crystal; space group; case; theory; remark; substitution energy [eV]
tetradymite-type Bi₂Te₂Se; R-3m, No. 166; Br replacing Te (Br_Te), 1 out of 14; r2SCAN+D3(BJ); -; -0.22
CrB-type NbB; -; Ir replacing Nb (Ir_Nb), 1 out of 14; PET-OMat-S (machine-learned potential); -; 1.70
rhombohedral La₂BiTe; R-3m, No. 166; Br replacing Te (Br_Te), 1 out of 7; PET-OMat-S (machine-learned potential); -; 0.50
rhombohedral Zn₂In₂S₅; R3m, No. 160; Br replacing S (Br_S) (next to 1 Zn), 1 out of 20; HSE06+D3(BJ); doubtful: it includes the strain energy of another functional's geometry; 0.98
Ba3Ag2; R-3; Ca substituting for Ba (14-fold site), 1 in 18; BLYP; doubtful: it includes the strain energy of another functional's geometry; -0.10
monoclinic LiBa₂AlS₄; P2₁/m, No. 11; Br replacing S (Br_S) (site 1 of 3), 1 out of 16; SevenNet-0 (machine-learned potential); -; -0.12
rhombohedral LaPd₄ZnAl₂; R-3m, No. 166; Cd replacing Zn (Cd_Zn), 1 out of 4; r²SCAN; -; 0.93
tetragonal MgLaCoAl₂; P4/mmm, No. 123; Pt replacing Co (Pt_Co), 1 out of 8; AM05; doubtful: it includes the strain energy of another functional's geometry; -0.76